First-principles data

r2SCAN run on BaYbSi4N7 (P63mc), at 600 K finished: κL along a = 5.5 W/m-K, lattice thermal conductivity κl in the b direction = 5.5 W/m-K, c-axis lattice thermal conductivity = 6.2 W/m-K
r²SCAN+rVV10 run on S3Se3Zr2 (No. 6), at 300 kelvin finished: κL along a = 7.2 W/m-K, lattice thermal conductivity κl in the b direction = 16 W/m-K, c-axis lattice thermal conductivity = 1.3 W/m-K
r2SCAN run on O4PdTi (No. 65), at 600 kelvin finished: phonon thermal conductivity = 8.3 W/m-K, lattice thermal conductivity κ_pure of isotopically pure material = 8.3 W/m-K, lattice thermal conductivity including grain-boundary scattering (100 nm grains) = 6.8 W/m-K, lattice contribution to the thermal diffusivity = 2.3 mm²/s, constant-volume heat capacity = 3.61 MJ/(m³ K), heat-capacity-weighted phonon–phonon linewidth in per cent of frequency = 6.0
r2SCAN run on IrO6TaZn (No. 102), at 300 kelvin finished: phonon thermal conductivity = 5.4 W/m-K, lattice thermal conductivity κ_pure of isotopically pure material = 5.4 W/m-K, lattice thermal conductivity including grain-boundary scattering (100 nm grains) = 3.7 W/m-K, lattice contribution to the thermal diffusivity = 1.9 mm²/s, constant-volume heat capacity = 2.84 MJ/(m³ K), heat-capacity-weighted phonon–phonon linewidth in per cent of frequency = 2.4
r²SCAN+rVV10 run on AlBS3 (No. 36), at 300 kelvin finished: phonon thermal conductivity = 19 W/m-K, lattice thermal conductivity κ_pure of isotopically pure material = 19 W/m-K, lattice thermal conductivity including grain-boundary scattering (100 nm grains) = 10 W/m-K, lattice contribution to the thermal diffusivity = 9.8 mm²/s, constant-volume heat capacity = 1.94 MJ/(m³ K), heat-capacity-weighted phonon–phonon linewidth in per cent of frequency = 0.97
r²SCAN+U run on FeAsO4 (P-1), at 300 K finished: κL along a = 7.5 W/m-K, lattice thermal conductivity κl in the b direction = 7.7 W/m-K, c-axis lattice thermal conductivity = 12 W/m-K
r2SCAN run on Ba3MgO9Sb2 (No. 194), at 600 kelvin finished: phonon thermal conductivity = 1.7 W/m-K, lattice thermal conductivity κ_pure of isotopically pure material = 1.8 W/m-K, lattice thermal conductivity including grain-boundary scattering (100 nm grains) = 1.6 W/m-K, lattice contribution to the thermal diffusivity = 0.64 mm²/s, constant-volume heat capacity = 2.71 MJ/(m³ K), heat-capacity-weighted phonon–phonon linewidth in per cent of frequency = 5.3
r²SCAN+rVV10 run on BaAl2S4 (barium thioaluminate) (No. 97), at 300 kelvin finished: phonon thermal conductivity = 5.0 W/m-K, lattice thermal conductivity κ_pure of isotopically pure material = 5.0 W/m-K, lattice thermal conductivity including grain-boundary scattering (100 nm grains) = 3.8 W/m-K, lattice contribution to the thermal diffusivity = 3.5 mm²/s, constant-volume heat capacity = 1.42 MJ/(m³ K), heat-capacity-weighted phonon–phonon linewidth in per cent of frequency = 1.5
r2SCAN run on Hf5Si4 (No. 92), at 300 kelvin (remark: metallic, and in good metals electrons carry most of the heat; the lattice part leaves out scattering by electrons, so may be too high) finished: phonon thermal conductivity = 9.3 W/m-K, lattice thermal conductivity κ_pure of isotopically pure material = 9.3 W/m-K, lattice thermal conductivity including grain-boundary scattering (100 nm grains) = 4.1 W/m-K, lattice contribution to the thermal diffusivity = 4.4 mm²/s, constant-volume heat capacity = 2.11 MJ/(m³ K), heat-capacity-weighted phonon–phonon linewidth in per cent of frequency = 0.68
r²SCAN+rVV10 run on MgPSSe2 (No. 12), at 300 kelvin finished: phonon thermal conductivity = 5.5 W/m-K, lattice thermal conductivity κ_pure of isotopically pure material = 5.6 W/m-K, lattice thermal conductivity including grain-boundary scattering (100 nm grains) = 3.1 W/m-K, lattice contribution to the thermal diffusivity = 3.5 mm²/s, constant-volume heat capacity = 1.59 MJ/(m³ K), heat-capacity-weighted phonon–phonon linewidth in per cent of frequency = 1.7
r2SCAN run on ZnSiN2 (zinc silicon nitride) (No. 122), at 600 kelvin finished: phonon thermal conductivity = 22 W/m-K, lattice thermal conductivity κ_pure of isotopically pure material = 22 W/m-K, lattice thermal conductivity including grain-boundary scattering (100 nm grains) = 8.7 W/m-K, lattice contribution to the thermal diffusivity = 6.2 mm²/s, constant-volume heat capacity = 3.51 MJ/(m³ K), heat-capacity-weighted phonon–phonon linewidth in per cent of frequency = 1.5
r2SCAN run on RhNbO4 (P2/c), at 300 K finished: phonon thermal conductivity = 14 W/m-K, lattice thermal conductivity κ_pure of isotopically pure material = 14 W/m-K, lattice thermal conductivity including grain-boundary scattering (100 nm grains) = 8.4 W/m-K, lattice contribution to the thermal diffusivity = 5.2 mm²/s, constant-volume heat capacity = 2.78 MJ/(m³ K), heat-capacity-weighted phonon–phonon linewidth in per cent of frequency = 1.4
r2SCAN run on SrRhGe3 (I4mm), at 600 K (remark: metallic, and in good metals electrons carry most of the heat; by r2SCAN, their part is 26 W/(m K) at 300 K; the lattice part leaves out scattering by electrons, so may be too high) finished: phonon thermal conductivity = 1.8 W/m-K, lattice thermal conductivity κ_pure of isotopically pure material = 1.8 W/m-K, lattice thermal conductivity including grain-boundary scattering (100 nm grains) = 1.5 W/m-K, lattice contribution to the thermal diffusivity = 0.86 mm²/s, constant-volume heat capacity = 2.04 MJ/(m³ K), heat-capacity-weighted phonon–phonon linewidth in per cent of frequency = 3.5
r²SCAN+U run on Ni3Cr2O8 (C2221), at 300 K finished: κL along a = 10 W/m-K, lattice thermal conductivity κl in the b direction = 8.6 W/m-K, c-axis lattice thermal conductivity = 12 W/m-K
r2SCAN run on Ge4Y5 (No. 64), at 600 kelvin (remark: metallic, and in good metals electrons carry most of the heat; by r2SCAN, their part is 6.7 W/(m K) at 300 K; the lattice part leaves out scattering by electrons, so may be too high) finished: phonon thermal conductivity = 1.3 W/m-K, lattice thermal conductivity κ_pure of isotopically pure material = 1.3 W/m-K, lattice thermal conductivity including grain-boundary scattering (100 nm grains) = 1.1 W/m-K, lattice contribution to the thermal diffusivity = 0.75 mm²/s, constant-volume heat capacity = 1.68 MJ/(m³ K), heat-capacity-weighted phonon–phonon linewidth in per cent of frequency = 2.9
r2SCAN run on InO6SbZn2 (No. 146), at 300 kelvin finished: phonon thermal conductivity = 5.3 W/m-K, lattice thermal conductivity κ_pure of isotopically pure material = 5.3 W/m-K, lattice thermal conductivity including grain-boundary scattering (100 nm grains) = 3.5 W/m-K, lattice contribution to the thermal diffusivity = 1.9 mm²/s, constant-volume heat capacity = 2.85 MJ/(m³ K), heat-capacity-weighted phonon–phonon linewidth in per cent of frequency = 2.6